Simulation summary

Crystal & Symmetry & Theory & Result \\
\hline
tetragonal HfSc$_3$Ga$_4$Sb$_4$ (hafnium scandium gallium antimonide) & I4mm, No. 107 & HISS & unit cell volume 525.6 Å³; number of formula units Z 2 \\
rhombohedral YTh$_3$C$_2$As$_2$ & R$\bar{3}$m, No. 166 & DFT-PBEsol & volume of the conventional unit cell (hexagonal axes, Z = 3) 521.5 Å³; volume per atom 21.73 Å³ \\
orthorhombic Sr$_2$Sc$_2$O$_5$ (strontium scandium oxide) & Pmma, No. 51 & DFT (r2SCAN) & unit-cell volume 259.7 Å³; number of formula units Z 2 \\
monoclinic PbMn$_2$I$_6$ (lead manganese iodide) & C2/m, No. 12 & r2SCAN+rVV10 & conventional cell volume (Z = 2) 662.9 Å³ \\